r²SCAN predicts that TaPt9Cu2 in P4/mmm, No. 123 has a D(EF) with spin-orbit interaction of 0.96 per eV per atom and a SOC-corrected cohesive energy of 5.48 eV per atom.